Simulation summary

[mBEEF] Cs4MgAs2 [R-3m]: volume of the conventional unit cell (hexagonal axes) = 1054 Å³, number of formula units Z = 3
[PBE] TiZrO4 [Cmmm]: cell volume = 142.5 Å³, number of formula units Z = 2, volume per atom = 11.87 Å³
[PBEsol+D3(BJ)+U] orthorhombic Cd2HgSnS4 [Pmm2]: volume of the unit cell = 209.0 Å³, number of atoms in the cell = 8
[PBE] tetragonal rutile VO2: conventional cell volume = 60.07 Å³, number of formula units Z = 2, volume per atom = 10.01 Å³
[PBEsol] monoclinic Ba2Mg4Sb3As [Cm]: cell volume V = 606.4 Å³, number of formula units Z = 2, volume per atom = 30.32 Å³
[r2SCAN] Ba4Au2BiP [Pmmm]: unit cell volume (8 atoms) = 266.2 Å³
[r2SCAN] monoclinic NaYZnWO6 [P2_1]: conventional cell volume (Z = 2) = 230.0 Å³
[r2SCAN+rVV10] tetragonal LaSe2 [P4/nmm]: volume of the unit cell = 153.4 Å³, number of atoms in the cell = 6
[r2SCAN] cubic Hf7Ta2C4N5 [Fm-3m]: cell volume = 2532 Å³, number of atoms in the cell = 216
[r2SCAN] rhombohedral Li2Hf2IrPtAlSn [R3m]: unit cell volume (hexagonal axes) = 385.2 Å³, number of formula units Z = 3, volume per atom = 16.05 Å³
[PET-MAD-S 1.6 (machine-learned potential)] ZrSi2C3 [Pmm2]: unit cell volume = 146.4 Å³, number of formula units Z = 2
[PBEsol] tetragonal Mn3Ag4In [I4/mmm] (remark: not the ground state): volume of the conventional unit cell (Z = 2) = 261.8 Å³
[PET-MAD-S 1.6 (machine-learned potential)] rhombohedral C13P2 [R-3m]: unit cell volume (hexagonal axes, 45 atoms) = 318.7 Å³
[PBEsol] hexagonal VIrNi [P6_3/mmc]: cell volume = 74.21 Å³, number of atoms in the cell = 6, volume per atom = 12.37 Å³
[r2SCAN] tetragonal SrPd2Si2 [I4/mmm]: conventional cell volume (Z = 2) = 185.3 Å³, volume per atom = 18.53 Å³
[r2SCAN+rVV10] rhombohedral GeSb2Se4 [R3m]: unit cell volume (hexagonal axes, Z = 3) = 545.6 Å³
[r2SCAN] tetragonal TiTa2Cr6 [I4_1/amd]: unit cell volume (Z = 4) = 486.0 Å³
[r2SCAN] Na2CuVO4 [Pmn21]: unit cell volume (Z = 2) = 211.7 Å³
[r2SCAN] monoclinic La4RhSn [C2/c]: volume of the unit cell = 763.0 Å³, number of atoms in the cell = 24
[r2SCAN+D3(BJ)] CaSbSe3 [R-3]: conventional cell volume (hexagonal axes, Z = 6) = 893.0 Å³, volume per atom = 29.77 Å³
[r2SCAN+rVV10] rhombohedral Na2TiCl6 [R-3]: unit cell volume (hexagonal axes) = 639.9 Å³, number of formula units Z = 3
[r2SCAN0] Mg3Nb6O11 [P-3m1]: unit cell volume = 232.4 Å³, number of atoms in the cell = 20, volume per atom = 11.62 Å³
[r2SCAN] triclinic Na2Li3(N3)5 [P-1]: unit cell volume = 240.0 Å³, number of formula units Z = 1
[r2SCAN] rhombohedral KSnP [R3m]: unit-cell volume (hexagonal axes) = 266.8 Å³, number of atoms in the cell = 9